First-principles data

Electrons trapped by the film itself in amorphous GeO2 (mean over sites) was studied in HSE06 hybrid DFT (remark: this method failed its lab check; a learned potential made the glass; often metastable), where its transition level above valence band (0/-1) equals 5.59 eV and its transition level below conduction band (0/-1) equals -0.37 eV.
Sb on Te's site in HgTe (P3221) was studied in r²SCAN+rVV10 with HSE06 band edges, where its transition level above valence band (+1/-1) equals 0.16 eV and its transition level below conduction band (+1/-1) equals 0.79 eV.
Sn-site Sb in tetragonal zinc tin selenide (Zn2SnSe4) (I-4) was studied in DD-RSH-CAM, where its transition level above valence band (+1/0) equals 1.53 eV, its transition level below conduction band (+1/0) equals 0.61 eV, its transition level above valence band (0/-1) equals 1.89 eV and its transition level below conduction band (0/-1) equals 0.25 eV.
Ag-site Sr in tetragonal GaAgSiSe4 (I-4) was studied in HSE06 hybrid DFT, where its transition level above valence band (+1/-1) equals 2.12 eV and its transition level below conduction band (+1/-1) equals 0.52 eV.